Simulation summary

Ni2NbSi in P-3m1 by r2SCAN => magnetic moment 0.00 μB per atom
Ir2ThCeP2 in P-3m1, No. 164 by r2SCAN => magnetic moment 0.00 μB per atom
MgCs2H2F2 in I4/mmm, No. 139 by HSE06 => magnetic moment 0.00 μB per atom
CoIrZn in I4mm by r2SCAN => magnetic moment 0.80 μB per atom